Calculated properties

Task: estimate the r²SCAN+U result for CrMnTeO6 [C2/c, No. 15].
Answer: elastic constant C46 32.3 GPa

Q: What does HSE06 + SOC give for electron transport in caesium bromate [R3m, No. 160]?
A: The thermopower at 900 K for a doping level of 1e+18 cm⁻³ is -679 uV/K, the thermopower at 900 K for a doping level of 1e+19 cm⁻³ is -482 uV/K, the thermopower at 900 K for a doping level of 1e+20 cm⁻³ is -292 uV/K and the thermopower at 900 K for a doping level of 1e+21 cm⁻³ is -140 uV/K.

Q: What does PBEsol + SOC give for Ga2Au2Sr [P4/nmm, No. 129]?
A: The ωp is 4.8 eV, the rms Fermi velocity √⟨v_F²⟩ is 0.65 ×10⁶ m/s, the ħω_ln is 6.2 meV, the root-mean-square phonon energy ħω_2 weighted by electron–phonon coupling is 10 meV, the product λ⟨ω²⟩ of electron-phonon coupling strength and mean-square phonon energy is 69 meV² and the phonon energy at which the cumulative electron-phonon coupling λ(ω) reaches half its total is 5.5 meV.

Task: estimate the r²SCAN+rVV10 result for C16H8F6O6S2 [P-1, No. 2].
Answer: convex hull distance ΔE_hull 304 meV per atom, atomisation energy per atom 5.08 eV/atom and calculated density 1.90 g cm⁻³

Q: What does r²SCAN+rVV10 shifted to the HSE06 gap give for strontium nitride iodide [P63/mmc, No. 194]?
A: The lowest photon energy with direct absorption coefficient α_dir ≥ 1 μm⁻¹ is 3.00 eV, the calculated excess of the optical onset over the energy gap is 0.18 eV, the lowest photon energy with direct absorption coefficient α_dir ≥ 10 μm⁻¹ is 3.47 eV, the direct absorption coefficient at 589 nm is 0.00 per μm and the ideal solar conversion efficiency of a 0.5 micron thick PV cell without phonon-assisted absorption is 4.3 %.

Q: What does DFT (r2SCAN) give for SrOsO3 [Pnma]?
A: The atomic volume is 12.3 Å^3/atom.

Task: estimate the DFT (r2SCAN) result for AlLuLa2Si2O10 [P-1, No. 2].
Answer: atomic volume 12.7 Å^3/atom

Task: estimate the r²SCAN+rVV10 with HSE06 band edges result for cubic ZnS(110) on orthorhombic AlInN2(100) [wurtzite (11-20)].
Answer: valence-band edge of ZnS above that of AlInN2 0.10 eV and conduction-band edge of ZnS above that of AlInN2 0.99 eV